Simulation summary

- olivine FePO4 (#62): PET-OMat-S (machine-learned potential) (remark: not the ground state) volume of the unit cell 274.7 Å³, number of formula units Z 4, volume per atom 11.44 Å³
- Cd3Sc3As3SeS2 (Cm): DFT-PBEsol (remark: doubtful: it relaxed to a cell whose proportions differ from the given one's by over 8%) volume of the unit cell (24 atoms) 640.6 Å³
- LaGdNi4Ga2 (P-6m2): DFT-r2SCAN volume of the unit cell (Z = 1) 139.5 Å³, volume per atom 17.43 Å³
- rock-salt MgS (Fm-3m): PET-OMAD-S (machine-learned potential) volume of the unit cell (Z = 4) 138.8 Å³